Computed values

compound  symmetry  method  remark  result
SnRu₃₂Mg₃₁P₃₂  Cm  r²SCAN  -  volume of the conventional unit cell (Z = 2) 2809 Å³
Ba₂GeTe₄  P2₁/m  GAM  -  volume of the conventional unit cell (14 atoms) 588.0 Å³
Zn₆Rh  Cmmm  r²SCAN  -  volume of the conventional unit cell 206.5 Å³; number of formula units Z 2
palladium  -  CHGNet 0.3.0 (machine-learned potential)  -  volume of the conventional unit cell (4 atoms) 61.78 Å³
Hg₂MgS₃  Cmc2₁  GGA-PBEsol  -  volume of the conventional unit cell (24 atoms) 584.2 Å³
Mo₂TaS₅Se  P3m1  DFT-LDA  -  volume of the conventional unit cell (9 atoms) 158.4 Å³
AuAg₂Sb₄  C2/m  MS-PBEl  -  volume of the conventional unit cell (Z = 2) 341.7 Å³
ordered Nb₂WSi₁.₅Ge₀.₅  Cm  r²SCAN  -  volume of the conventional unit cell (40 atoms) 620.0 Å³
Sr10N4SeS3  P1  r²SCAN  -  volume of the conventional unit cell 459.1 Å³; number of formula units Z 1
Ag₂NiMg₄  R3̄m  r²SCAN  -  volume of the conventional unit cell (hexagonal axes, Z = 3) 389.1 Å³
Cd2AsF  P-6m2  SevenNet-0 (machine-learned potential)  -  volume of the conventional unit cell (4 atoms) 96.00 Å³
Y2Se3  C2/m  PET-OMat-S (machine-learned potential)  -  volume of the conventional unit cell (Z = 4) 582.6 Å³; volume per atom 29.13 Å³
Mn₂IrFe  Fm3̄m  GGA-PBE  -  volume of the conventional unit cell 202.4 Å³; number of formula units Z 4
ReSSe  P3̄m1  PBE+D3(BJ)  -  volume of the conventional unit cell 107.8 Å³; number of formula units Z 2
VCaKBr₆  C2/c  r2SCAN+U+rVV10  -  volume of the conventional unit cell (36 atoms) 1176 Å³
Cd₄SeSTe₂  Pm  Stillinger-Weber (force field)  -  volume of the conventional unit cell 239.4 Å³; number of formula units Z 1
CuAu₆  I4/mmm  GGA-PBEsol  doubtful: the cells may differ in a second way, such as a distortion that only some of them made, so their differences needn't come from the stated change  volume of the conventional unit cell (Z = 2) 226.9 Å³
CSe2  P63/mmc  vdW-DF2  -  volume of the conventional unit cell (6 atoms) 117.4 Å³
bismuth monotelluride  P6₃/mmc  PET-MAD-S 1.6 (machine-learned potential)  -  volume of the conventional unit cell (4 atoms) 167.9 Å³; volume per atom 41.97 Å³
HfSeTe  P-3m1  PBE+D3(BJ)  -  volume of the conventional unit cell (Z = 2) 159.7 Å³
Ca2InO(OH)3  P21/m  r²SCAN  -  volume of the conventional unit cell (Z = 2) 263.2 Å³
ZnK₄P₂  R3̄m  GGA-PBEsol  -  volume of the conventional unit cell (hexagonal axes, 21 atoms) 698.2 Å³
Pt₃B₂  R3̄c  PET-OMAD-S (machine-learned potential)  -  volume of the conventional unit cell (hexagonal axes, 30 atoms) 362.8 Å³
copper  -  GGA-PBE  -  volume of the conventional unit cell 47.51 Å³; number of atoms in the cell 4
cubic rubidium hexaiodopalladate  -  BLYP  -  volume of the conventional unit cell (36 atoms) 1702 Å³
Na₃BSe₂S  Cc  r2SCAN+D3(BJ)  -  volume of the conventional unit cell 607.5 Å³; number of atoms in the cell 28
ScCu2InO4  P-3m1  MACE-MPA-0 (machine-learned potential)  -  volume of the conventional unit cell 109.9 Å³; number of atoms in the cell 8
Lu₂CaO₄  Fd3̄m  r²SCAN  -  volume of the conventional unit cell (56 atoms) 845.5 Å³
GaZn₃CuNi₄Ta  R3m  r²SCAN  -  volume of the conventional unit cell (hexagonal axes, Z = 3) 371.4 Å³
VZr₄HfN₆  P3m1  GGA-PBEsol  not the ground state; doubtful  volume of the conventional unit cell (12 atoms) 134.0 Å³
AlRuSi  P1̄  r²SCAN  -  volume of the conventional unit cell 78.96 Å³; number of atoms in the cell 6
LiNbO3  P63  GGA-PBEsol  -  volume of the conventional unit cell (Z = 2) 98.68 Å³; volume per atom 9.868 Å³